Crystal; Symmetry; System; Method; Remark; Result
rhombohedral CaF₆Li₂Ni; R3, rhombohedral; -; r²SCAN+U; -; "VB effective density of states at 300 K 4e+21 per cm³; separation of the two highest valence bands in the VBM spin channel 0.00 eV; depth of the opposite-spin valence-band top below the VBM 0.20 eV"
HfCuSi2; P4/nmm; (100) surface, 5.5 Å film; LDA; doubtful: it includes the strain energy of another functional's geometry; surface energy γ 2.3 J/m2
tetragonal Co₂HfMn; P4/mmm, tetragonal; -; r²SCAN; -; cell volume per atom 14 Å3/atom
NiGe(BO3)2; R-3; -; r²SCAN+U; -; "vibrational free energy at 50 K 106 meV per atom; vibrational free energy at 100 K 106 meV per atom; vibrational free energy at 200 K 101 meV per atom; vibrational free energy at 298 K 92 meV per atom; vibrational free energy at 600 K 34 meV per atom; vibrational free energy at 1000 K -92 meV per atom"